Computed values

Crystal & Symmetry & Functional & Volume of the conventional unit cell [Å³] & Number of atoms in the cell \\
\hline
tetragonal lanthanum platinum silicide LaPt$_2$Si & No. 141 & DFT (r2SCAN) & 639.4 & 32 \\